DFT results

Calculations on VCrInC (space group P-3m1) with r²SCAN yield a quadrupole coupling size (Cr) of 5.96 MHz, a highest NQR line (Cr) of 2.98 MHz, a field gradient Vzz (In) of -21.6 ×10²¹ V/m², a field gradient's asymmetry (In) of 0.00, a quadrupole coupling size (In) of 403 MHz and a highest NQR line (In) of 67.2 MHz.